First-principles data

When Ru-99 Mossbauer data on Ru-Ir compound Ru3Ir (space group Pmmn) is calculated with DFT (r2SCAN), the ⟨δ⟩ relative to Ru metal is -0.05 mm/s.
When Ru-99 Mossbauer data on Mg-Ru-Ga compound MgRu5Ga6 (space group Immm) is calculated with DFT (r2SCAN), the ⟨δ⟩ relative to Ru metal is -0.64 mm/s.
When Ru-99 Mossbauer data on ruthenium gallium germanide (Ru5Ga4Ge) (space group P4/mmm) is calculated with DFT (r2SCAN), the ⟨δ⟩ relative to Ru metal is -0.60 mm/s.